We ran PET-OMAD-S (machine-learned potential) on ordered Cd₀.₈Zn₀.₂Te [I4̄] and found that its unit cell volume is 657.6 Å³, its number of atoms in the cell is 20 and its volume per atom is 32.88 Å³.
When SnAuAgIn [P4₂/mmc] is calculated with SevenNet-0 (machine-learned potential) (remark: doubtful: it relaxed to a cell whose proportions differ from the given one's by over 8%), the volume of the unit cell is 174.1 Å³ and the number of atoms in the cell is 8.
When Ni6Co2CuIn6 [R-3] is calculated with PET-OMat-S (machine-learned potential), the unit cell volume (hexagonal axes, Z = 3) is 726.2 Å³ and the volume per atom is 16.14 Å³.
When Ag₆AsPS₆ [R3] is calculated with r2SCAN+D3(BJ), the conventional cell volume (hexagonal axes, 42 atoms) is 862.3 Å³ and the volume per atom is 20.53 Å³.
We ran PET-OMAD-S+D3(BJ) (machine-learned potential) on MgTiRhIn [F-43m] and found that its conventional cell volume (Z = 4) is 252.1 Å³ and its volume per atom is 15.76 Å³.
We ran DFT-PBEsol on MgY₃O [Pm3̄m] and found that its cell volume (Z = 1) is 109.2 Å³.
We ran DFT-r2SCAN on ordered Y₃Mg₁.₅Zn₀.₅ [P2₁/m] and found that its cell volume V (20 atoms) is 556.4 Å³.
We ran r2SCAN+D3(BJ) on ZrSSe [C2/m] and found that its conventional cell volume is 291.6 Å³ and its number of atoms in the cell is 12.
We ran DFT-PBE on MnCoAlIn [Imma] and found that its cell volume V (Z = 4) is 230.7 Å³.
We ran DFT-PBEsol on Al₂SnGeO₇ [Cm] and found that its cell volume V (22 atoms) is 253.7 Å³.
We ran DFT-r2SCAN on Mo4AlSnC2 [P-6m2] and found that its unit cell volume is 112.1 Å³ and its number of formula units Z is 1.
We ran DFT-PBE on CuBiO₂ [R3̄m] and found that its volume of the unit cell (hexagonal axes, Z = 3) is 163.3 Å³.
When Bi4Al3GaO12 [P-1] is calculated with DFT-HSE06, the cell volume is 219.5 Å³ and the number of formula units Z is 1.
We ran PET-OMat-S (machine-learned potential) on GaFeO₃ [R3̄] and found that its conventional cell volume (hexagonal axes, 30 atoms) is 309.5 Å³ and its volume per atom is 10.32 Å³.
When CaLu₂CrO₆ [R3̄] is calculated with revPBE, the unit cell volume (hexagonal axes, Z = 3) is 394.1 Å³ and the volume per atom is 13.14 Å³.
We ran DFT-PBEsol on Ba2Zn4AlGaSn2 [Amm2] and found that its cell volume is 462.6 Å³ and its number of formula units Z is 2.